PBEsol+DMFT predicts that the (0001) face of Ru3Co (P6_3/mmc) (4.2-Å-thick slab) has a largest lasting moment of a d shell in the paramagnet of 0.603 μB, a largest instantaneous moment of a d shell of 1.631 μB and a mass enhancement of the quasiparticles of 1.548.
PBEsol+DMFT gives HfCr2N (Cmmm) a largest lasting moment of a d shell in the paramagnet of 0.547 μB, a largest instantaneous moment of a d shell of 2.127 μB and a mass enhancement of the quasiparticles of 1.506.
PBEsol+DMFT predicts that Fe2Co3Pt2Ni (I-4m2) has a largest lasting moment of a d shell in the paramagnet of 2.386 μB and a largest instantaneous moment of a d shell of 2.682 μB.
PBEsol+DMFT predicts that Pd9NiAg2 (P4/mmm) (under biaxial strain of -3% in the (001) plane) has a largest lasting moment of a d shell in the paramagnet of 0.844 μB and a largest instantaneous moment of a d shell of 1.055 μB.
PBEsol+DMFT predicts that AuCrS2 (R-3m) (under biaxial strain of +1% in the (10-10) plane) has a largest lasting moment of a d shell in the paramagnet of 3.125 μB and a largest instantaneous moment of a d shell of 3.332 μB.
PBEsol+DMFT gives HfZr2Fe6Al3 (Immm) a largest lasting moment of a d shell in the paramagnet of 0.484 μB, a largest instantaneous moment of a d shell of 1.736 μB and a mass enhancement of the quasiparticles of 1.569.
PBEsol+DMFT predicts that Ti2FeIr2PdTl2 (P-4m2) has a largest lasting moment of a d shell in the paramagnet of 0.653 μB, a largest instantaneous moment of a d shell of 1.882 μB and a mass enhancement of the quasiparticles of 1.431.
PBEsol+DMFT predicts that neutral antisite Pt on the Co sublattice (next to 8 Co and 4 Pt) in RhCo5Pt2 (I4/mmm) (supercell size: 32 atoms) has a largest lasting moment of a d shell in the paramagnet of 1.052 μB and a largest instantaneous moment of a d shell of 1.720 μB.
PBEsol+DMFT predicts that RuAl2 (I4/mmm) has a largest lasting moment of a d shell in the paramagnet of 0.040 μB, a largest instantaneous moment of a d shell of 1.383 μB and a mass enhancement of the quasiparticles of 1.095.
PBEsol+DMFT gives WC-type niobium nitride (under biaxial strain of -3% in the (10-10) plane) a largest lasting moment of a d shell in the paramagnet of 0.058 μB, a largest instantaneous moment of a d shell of 1.562 μB and a mass enhancement of the quasiparticles of 1.062.
PBEsol+DMFT gives W2MoCr (Fm-3m) a largest lasting moment of a d shell in the paramagnet of 0.169 μB, a largest instantaneous moment of a d shell of 1.899 μB and a mass enhancement of the quasiparticles of 1.142.
PBEsol+DMFT gives NiGaSn2O6 (R3) a largest lasting moment of a d shell in the paramagnet of 1.920 μB and a largest instantaneous moment of a d shell of 1.948 μB.